Ba2HgSe3 (Pnma) / HSE06 / drain-induced barrier lowering of the n-type transistor: 59 mV/V / mobility of electrons along the channel: 95.4 cm²/(V s) / rate at which polar phonons scatter the channel's electrons: 103.2 per ps / subthreshold swing of the n-type transistor: 70 mV per decade